First-principles data

r2SCAN run on BaMnOsO6 [P-31c] (remark: doubtful) finished: volume of the conventional unit cell = 259.3 Å³, number of formula units Z = 2
PBEsol run on SrCaY₄O₈ [F4̄3m, cubic] finished: conventional cell volume = 893.3 Å³, number of atoms in the cell = 56